Cu₃PSe₂S₂ in Pmn2₁, orthorhombic; r²SCAN; elastic constant (C44): 30.1 GPa; elastic constant (C55): 28.9 GPa; elastic constant (C66): 32.1 GPa
SrMgFe(PO₄)₂ in P1̄, triclinic; r2SCAN+U; elastic constant (C44): 53.3 GPa; elastic constant (C55): 41.0 GPa; elastic constant (C66): 52.0 GPa; elastic constant (C14): 4.9 GPa; elastic constant (C15): 19.7 GPa; elastic constant (C16): 4.7 GPa
C₁₈H₁₂ClCu₂N₄O₂ in Ama2, orthorhombic; r2SCAN+rVV10; elastic constant (C44): 1.6 GPa; elastic constant (C55): 11.0 GPa; elastic constant (C66): 1.7 GPa
Y₆CrGe₂S₁₄ in P1, triclinic; r²SCAN; elastic constant (C44): 36.5 GPa; elastic constant (C55): 43.8 GPa; elastic constant (C66): 42.7 GPa; elastic constant (C14): -1.1 GPa; elastic constant (C15): -2.5 GPa; elastic constant (C16): 0.0 GPa
Sc₈Cu₂Au in C2/m, monoclinic; r²SCAN; elastic constant (C46): 1.7 GPa
W2B3 in Imm2; r²SCAN; elastic constant (C44): 224 GPa; elastic constant (C55): 255 GPa; elastic constant (C66): 277 GPa
CsHoS2 in R-3m; r2SCAN+rVV10; elastic constant (C11): 91.2 GPa; elastic constant (C12): 24.7 GPa; elastic constant (C13): 27.6 GPa; elastic constant (C33): 98.9 GPa; elastic constant (C44): 29.0 GPa; elastic constant (C14): 11.1 GPa
CaY₂Mg₂ in Cmcm, orthorhombic; r²SCAN; elastic constant (C11): 50.9 GPa; elastic constant (C12): 34.4 GPa; elastic constant (C13): 23.0 GPa; elastic constant (C22): 71.5 GPa; elastic constant (C23): 3.7 GPa; elastic constant (C33): 74.8 GPa
Ca2LaMoO6 in P21/c; r2SCAN+U; elastic constant (C44): 50.2 GPa; elastic constant (C55): 52.5 GPa; elastic constant (C66): 64.3 GPa; elastic constant (C15): 0.4 GPa; elastic constant (C25): -20.4 GPa; elastic constant (C35): 11.1 GPa
PrNi₅ in P6/mmm, hexagonal; r²SCAN; elastic constant (C11): 230 GPa; elastic constant (C12): 117 GPa; elastic constant (C13): 98.2 GPa; elastic constant (C33): 292 GPa; elastic constant (C44): 71.4 GPa
iridarsenite (IrAs2) in P21/c; r²SCAN; elastic constant (C11): 312 GPa; elastic constant (C12): 80.6 GPa; elastic constant (C13): 85.5 GPa; elastic constant (C22): 393 GPa; elastic constant (C23): 75.4 GPa; elastic constant (C33): 332 GPa
Hf₂ZrNi₄Sb₄ in I4̄2m, tetragonal; r²SCAN; elastic constant (C11): 225 GPa; elastic constant (C12): 71.6 GPa; elastic constant (C13): 69.4 GPa; elastic constant (C33): 217 GPa; elastic constant (C44): 66.2 GPa; elastic constant (C66): 70.9 GPa
brownmillerite Ca₂Cr₂O₅; r2SCAN+U and HSE06; elastic constant (C44): 84.0 GPa; elastic constant (C55): 49.3 GPa; elastic constant (C66): 59.6 GPa
KC₃O₅N₄H in P1̄, triclinic; r²SCAN; elastic constant (C24): -1.8 GPa; elastic constant (C25): -1.1 GPa; elastic constant (C26): 2.0 GPa; elastic constant (C34): 0.4 GPa; elastic constant (C35): 2.7 GPa; elastic constant (C36): 1.5 GPa
La₂NiPt in P2₁/m, monoclinic; r²SCAN; elastic constant (C11): 88.8 GPa; elastic constant (C12): 68.7 GPa; elastic constant (C13): 60.0 GPa; elastic constant (C22): 92.1 GPa; elastic constant (C23): 61.6 GPa; elastic constant (C33): 97.7 GPa
strontium aluminate (SrAl₂O₄) in C2, monoclinic; r²SCAN; elastic constant (C11): 147 GPa; elastic constant (C12): 74.3 GPa; elastic constant (C13): 52.2 GPa; elastic constant (C22): 135 GPa; elastic constant (C23): 44.2 GPa; elastic constant (C33): 150 GPa
Y₈MgS₄ in I4/m, tetragonal; r2SCAN+rVV10; elastic constant (C16): 10.2 GPa
C₁₈H₁₆CdN₁₄O₂ in P1̄, triclinic; r2SCAN+rVV10; elastic constant (C24): 23.0 GPa; elastic constant (C25): 8.8 GPa; elastic constant (C26): 2.3 GPa; elastic constant (C34): 18.9 GPa; elastic constant (C35): 10.1 GPa; elastic constant (C36): 5.3 GPa
Sr₃Sc₄O₉ in R3, rhombohedral; r²SCAN; elastic constant (C11): 246 GPa; elastic constant (C12): 103 GPa; elastic constant (C13): 61.2 GPa; elastic constant (C33): 259 GPa; elastic constant (C44): 42.6 GPa; elastic constant (C14): -3.8 GPa
Bi4Au3O12 in Im-3; r²SCAN; elastic constant (C11): 232 GPa; elastic constant (C12): 92.9 GPa; elastic constant (C44): 46.1 GPa
Sc6SnGe2Se3 in C2/m; r²SCAN; elastic constant (C46): -13.2 GPa
La₂Mg₄PtAg in Amm2, orthorhombic; r²SCAN; elastic constant (C11): 74.2 GPa; elastic constant (C12): 48.2 GPa; elastic constant (C13): 29.9 GPa; elastic constant (C22): 77.5 GPa; elastic constant (C23): 46.5 GPa; elastic constant (C33): 98.5 GPa
SnTa₃S₆ in P6₃/mcm, hexagonal; r²SCAN; elastic constant (C11): 182 GPa; elastic constant (C12): 48.3 GPa; elastic constant (C13): 22.9 GPa; elastic constant (C33): 105 GPa; elastic constant (C44): 29.9 GPa
Sc₁₁Os₄ in Fm3̄m, cubic; r²SCAN; elastic constant (C11): 157 GPa; elastic constant (C12): 82.7 GPa; elastic constant (C44): 27.2 GPa